r2SCAN predicts that Ba1 Ir1 O6 Ti1 [P312, trigonal] (300 K) has a 50% thermal conductivity accumulation frequency at 100 nm grain size of 55 cm^-1 and a 90% thermal conductivity accumulation frequency at 100 nm grain size of 149 cm^-1.

r2SCAN gives Ga2 Mg3 Zn5 [C2/c, monoclinic] an interband imaginary permittivity ε″ at 0.5 eV of 162, an interband imaginary permittivity ε″ at 0.75 eV of 114, an interband imaginary permittivity ε″ at 1 eV of 95, an interband imaginary permittivity ε″ at 1.25 eV of 80, an interband imaginary permittivity ε″ at 1.5 eV of 55 and an interband imaginary permittivity ε″ at 2 eV of 27.

r2SCAN gives Co1 Ga2 Y8 [C2/m, monoclinic] an elastic stiffness constant C44 of 39.3 GPa, an elastic stiffness constant C55 of 12.1 GPa, an elastic stiffness constant C66 of 40.6 GPa, an elastic stiffness constant C15 of 0.9 GPa, an elastic stiffness constant C25 of 1.3 GPa and an elastic stiffness constant C35 of -8.3 GPa.

r2SCAN gives B in place of Ge at the interface of NiGe(212) on Ge(001) (1.55×10¹⁴ per cm²) (remark: the contact is strongly strained; an idealized interface; this method failed its lab check) an interfacial segregation energy (Ge bulk reference) of -0.36 eV, an impurity segregation energy (interface minus bulk NiGe) of -0.60 eV and a transfer energy from bulk Ge to bulk NiGe of 0.24 eV.

r2SCAN gives Cu1 Fe1 Sb1 [P4/nmm, tetragonal] an average on-site force constant of Fe of 115 N/m, an average on-site force constant of Cu of 76 N/m and an average on-site force constant of Sb of 122 N/m.

r2SCAN+U+rVV10 predicts that Cl6 Mn1 Na1 Rb1 [P312, trigonal] has an in-plane (ab) hole effective mass of 32 m₀ and a m_h* (∥ c) of 21 m₀.

r2SCAN gives Mg2PtZn3 [R-3m] a spectral width of the indefinite-permittivity range of 0.00 eV and an average imaginary part of the interband relative permittivity (800–2500 nm) of 31.

HSE06 predicts that Cl1 I1 O4 Sb2 Sn2 [Amm2, orthorhombic] has a density of 5.695 g cm⁻³, an avg. NN distance r_NN of 2.394 Å, an a-axis lattice constant of 5.448 Å, a cell length b of 5.582 Å, a length of lattice vector c of 13.56 Å and a mean Sn–neighbor distance (4 nearest neighbors) of 2.434 Å.

r2SCAN gives Ge6 Nb1 Ti2 [C222, orthorhombic] a number of electrons in occupied 4p states per Ge atom of 2.7 and an occupied Ge 4p band center relative to the Fermi level of -3.67 eV.

r2SCAN gives sodium plumbite (Na₂PbO₂) [Pbcn, orthorhombic] (300 K) a κ_L along a in a single 100 nm grain of 0.56 W m-1 K-1, a grain-interior phonon thermal conductivity parallel to b at 100 nm grain size of 0.88 W m-1 K-1 and a κ_L ∥ c (within one 100 nm grain) of 1.2 W m-1 K-1.

r2SCAN predicts that Ag4 Mg2 Sr3 [C2/m, monoclinic] has a compression modulus of 36 GPa.

vdW-DF2 predicts that S substituting for C in Mo2GaC MAX phase [P63/mmc] (1 in 8) has a N(E) within ~0.4 eV of E_F of 0.657 states/eV per atom.

r2SCAN+U+rVV10 predicts that Cl8 Cr1 Na2 Tl1 [P2/m, monoclinic] has a local magnetic moment on Cr of 2.71 μB.

TPSSh gives C₈H₈Br₄ [P2₁/c, monoclinic] (biaxial ε_∥ = +2.25%, (001) plane) a calculated VBM–CBM gap of 4.31 eV.

HSE06+D3 gives layered LiVO₂ an enthalpy of formation of -2.63 eV/atom.

r2SCAN gives Mn1 Ru1 V6 [Amm2, orthorhombic] an avg. spin mag. moment per Mn (own + induced) of 1.2 μB.